Experimentally, BN (cubic, F-43m) has a thermal conductivity of 6 W/(cm K), or 600 W/(m K) (polycrystal). Within r2SCAN+rVV10, rhombohedral boron nitride (T = 300 K) is found to have a lattice thermal conductivity of 210 W m-1 K-1, an isotopically pure lattice thermal conductivity of 270 W m-1 K-1, a lattice thermal conductivity of a polycrystal with 100 nm grains of 110 W m-1 K-1, a lattice component of thermal diffusivity of 120 mm²/s, a ρc_v of 1.85 MJ/(m³ K) and a heat-capacity-weighted mean anharmonic linewidth relative to frequency (%) of 0.43.